DFT results

DFT-r2SCAN predicts that TaMg2N3 (C2/c, No. 15) (ε_[010] = +1.5%, uniaxial) has a V/N of 12.3 A^3/atom.
MACE-MPA-0 (machine-learned potential) gives CoCr (Pnma, No. 62) a V/N of 10.9 A^3/atom.
DFT-HSE06 gives Al3CuNiPt (P3m1, No. 156) (ε_[1-100] = +1.2%, uniaxial) a V/N of 13.2 A^3/atom.
PET-OMat-S+D3(BJ) (machine-learned potential) predicts that C18H4Cl4As4S4 (P-1, No. 2) (ε_[001] = -1.5%, uniaxial) has a V/N of 15.5 A^3/atom.